According to DFT-r2SCAN, orthorhombic MgInGa2 (Pmmn, No. 59) has an ε1 at 633 nm of -40 and an Im(ε) at 633 nm of 26. At the DFT-r2SCAN level, tetragonal Sr2RhPd3As4 (P-4m2, No. 115) shows an ε1 at 633 nm of -5.4 and an Im(ε) at 633 nm of 9.5. According to DFT-r2SCAN, IrGe4 (Ccce) has an ε1 at 633 nm of 7.7 and an Im(ε) at 633 nm of 23. At the DFT-r2SCAN level, YSc3Ga4 (P4/mmm) shows an ε1 at 633 nm of -0.48 and an Im(ε) at 633 nm of 27. At the DFT-r2SCAN level, LaZnSn (P-6m2) shows an ε1 at 633 nm of 2.8 and an Im(ε) at 633 nm of 16. According to DFT-r2SCAN, orthorhombic Sc2Ga5Al (Pbam, No. 55) has an ε1 at 633 nm of -1.3 and an Im(ε) at 633 nm of 42. According to DFT-r2SCAN, Ba2Ag3In4Sn (P-4m2) has an ε1 at 633 nm of -5.4 and an Im(ε) at 633 nm of 16. At the DFT-r2SCAN level, HfWGa (Pmmn) shows an ε1 at 633 nm of 3.6 and an Im(ε) at 633 nm of 19. According to DFT-r2SCAN, Au4Zn3Ga (I4/mmm) has an ε1 at 633 nm of -18 and an Im(ε) at 633 nm of 19. At the DFT-r2SCAN level, tetragonal MgNbZn6 (P4/mmm, No. 123) shows an ε1 at 633 nm of -0.19 and an Im(ε) at 633 nm of 29. According to r²SCAN+rVV10, trigonal Zr3Te4S2 (P3m1, No. 156) has an ε1 at 633 nm of -0.94 and an Im(ε) at 633 nm of 12. At the r²SCAN+rVV10 level, orthorhombic CuInZrTeSe2 (Cmcm, No. 63) shows an ε1 at 633 nm of 11 and an Im(ε) at 633 nm of 18. At the DFT-r2SCAN level, hexagonal CaZn3Al2 (P6/mmm, No. 191) shows an ε1 at 633 nm of -8.4 and an Im(ε) at 633 nm of 34. At the DFT-r2SCAN level, orthorhombic La4RuPd3 (Pmm2, No. 25) shows an ε1 at 633 nm of 0.85 and an Im(ε) at 633 nm of 20. According to r²SCAN+rVV10, orthorhombic Ba2AgSb (Amm2, No. 38) has an ε1 at 633 nm of 4.8 and an Im(ε) at 633 nm of 7.2. According to DFT-r2SCAN, FeB-type YPt has an ε1 at 633 nm of 2.2 and an Im(ε) at 633 nm of 12.